Computed values

According to r²SCAN with spin–orbit coupling, Ca5P8 [C2/m] has a undoped conductivity over relaxation time (best conducting, 900 K) of 0.0029 ×10¹⁸ per Ω m s, a undoped conductivity over relaxation time (second, 900 K) of 0.0028 ×10¹⁸ per Ω m s and a undoped conductivity over relaxation time (third, 900 K) of 0.00055 ×10¹⁸ per Ω m s.
According to HSE06 with spin–orbit coupling, Au4SnP10 [R3m] has a undoped conductivity over relaxation time (300 K) of 7.3 ×10¹⁸ per Ω m s, a undoped conductivity over relaxation time (600 K) of 8.1 ×10¹⁸ per Ω m s and a undoped conductivity over relaxation time (900 K) of 9.4 ×10¹⁸ per Ω m s.